First-principles data

Sc2Ti2ReAl3 (I-4m2) by GGA-PBEsol => volume 17 Å³/atom